Simulation summary

Compound & Symmetry & Case & Functional & Result & experiment \\
\hline
rhombohedral Ba$_{2}$Be$_{2}$HfO$_{6}$ & R$\bar{3}$m & - & r2SCAN meta-GGA & density ρ 6.41 g/cm3; decomposition energy (negative if stable) 29 meV atom⁻¹; cohesive energy 6.42 eV per atom & - \\
Bi$_{2}$SeTe$_{2}$ & - & sheet, parallel-stacked bilayer, Te on top of Te & rev-vdW-DF2 & computed lowest direct band-gap energy E$_{dir}$ 0.552 eV & - \\
Ni3PdIn2 & P-6m2 & - & optB86b-vdW & V/N 16.2 Å^3/atom & - \\
tetragonal TiNbCP & P4/mmm & - & r²SCAN+D3(BJ) & C33 475.1 GPa; C44 99.69 GPa; ν$_{H}$ 0.234; longitudinal wave speed c$_{L}$ in a polycrystal 8.240 km s⁻¹; transverse wave speed c$_{T}$ in a polycrystalline solid 4.856 km s⁻¹; Θ$_{D}$ (elastic) 680.0 K & - \\
Os & P63/mmc & - & DFT (PBEsol) & bulk modulus B$_{0}$ 444 GPa & bulk modulus 426 GPa \\
3R-molybdenum(IV) selenide & - & (0001) in-plane biaxial strain of +1.5%, no out-of-plane cell relaxation & PBE+D3(BJ) & frequency of the lowest Γ-point optical mode (negative values denote imaginary frequencies) 165.9 cm^-1 & - \\
triclinic Ba$_{2}$CrF$_{6}$ & P$\bar{1}$ & - & r²SCAN+U & ΔE$_{f}$ -3.69 eV per atom & - \\
A15 V$_{3}$Sn & - & - & DFT (PBEsol) & frequency of the lowest Γ-point optical mode (negative values denote imaginary frequencies) 92.13 cm^-1 & - \\
rhombohedral ordered In$_{0.5}$Ga$_{0.5}$Se & R3m & sheet, 2 monolayers & rVV10 & cleavage energy E$_{cl}$ 0.34 J/m² & - \\
cubic Rb$_{3}$OBr & Pm$\bar{3}$m & - & HSE06 hybrid DFT & computed band gap 1.61 eV & - \\
orthorhombic Hg$_{2}$PdF$_{4}$ & Immm & - & optB86b-vdW & density ρ 7.65 g/cm3; decomposition energy (negative if stable) 45 meV atom⁻¹ & - \\
tetragonal ordered Cd$_{0.5}$Hg$_{0.5}$Te & P$\bar{4}$m2 & - & PET-OMAD-S (machine-learned potential) & bulk modulus B$_{0}$ 39 GPa & - \\